DFT results

Crystal	Space group	Functional	Result
intermetallic SrPtIn2	Cmcm	r²SCAN	single-axis rms displacement u_rms (Sr, 0 K) 0.045 Å; single-axis rms displacement u_rms (Pt, 0 K) 0.034 Å; single-axis rms displacement u_rms (In, 0 K) 0.040 Å
alpha-FeSO4	-	r2SCAN+U	single-axis rms displacement u_rms (Fe, 0 K) 0.044 Å; single-axis rms displacement u_rms (S, 0 K) 0.040 Å; single-axis rms displacement u_rms (O, 0 K) 0.059 Å
FeTh2Se5 (iron thorium selenide)	C2/c	r²SCAN	single-axis rms displacement u_rms (Fe, 0 K) 0.053 Å; single-axis rms displacement u_rms (Th, 0 K) 0.032 Å; single-axis rms displacement u_rms (Se, 0 K) 0.043 Å
CaInF3 (calcium indium fluoride)	R3m	r²SCAN	single-axis rms displacement u_rms (Ca, 0 K) 0.049 Å; single-axis rms displacement u_rms (In, 0 K) 0.049 Å; single-axis rms displacement u_rms (F, 0 K) 0.073 Å
AlSiO3	P-31m	r²SCAN	single-axis rms displacement u_rms (Al, 0 K) 0.042 Å; single-axis rms displacement u_rms (Si, 0 K) 0.039 Å; single-axis rms displacement u_rms (O, 0 K) 0.049 Å
PdSe (palladium selenide)	P42/m	r²SCAN	single-axis rms displacement u_rms (Pd, 0 K) 0.038 Å; single-axis rms displacement u_rms (Se, 0 K) 0.038 Å
half-Heusler NbCoGe	-	r²SCAN	single-axis rms displacement u_rms (Nb, 0 K) 0.031 Å; single-axis rms displacement u_rms (Co, 0 K) 0.036 Å; single-axis rms displacement u_rms (Ge, 0 K) 0.036 Å
Li8NbO6 (lithium niobium oxide)	P-1	r²SCAN	single-axis rms displacement u_rms (Li, 0 K) 0.081 Å; single-axis rms displacement u_rms (Nb, 0 K) 0.033 Å; single-axis rms displacement u_rms (O, 0 K) 0.057 Å